compound; symmetry; case; method; result
rhombohedral CrMn3Na3S8; R-3m; -; DFT-r2SCAN; "states at the Fermi level per eV per atom of its element (Mn 3d) 0.49; states at the Fermi level per eV per atom of its element (Cr 3d) 0.13; states at the Fermi level per eV per atom of its element (S 3p) 0.33"
Ca4SbNTe; Cmcm; at 600 K; r2SCAN+rVV10; "cubic forces at classical thermal displacements percent of harmonic 22; four phonon percent of heat carrying phonons scattering 13; tunnelling percent of conductivity 12"
orthorhombic Cr6ErGe6; Amm2; -; DFT-r2SCAN; net moment without 4f moments 0.00 μB per formula unit
orthorhombic TiOI; Pmmn; -; r2SCAN+U+rVV10 shifted to the HSE06 gap; "calculated onset above band gap 0.78 eV; onset of direct absorption at 10 per μm 2.77 eV; direct absorption at 589 nm 0.026 per μm; efficiency of an ideal solar cell 0.5 μm thick by direct absorption 8.6 %"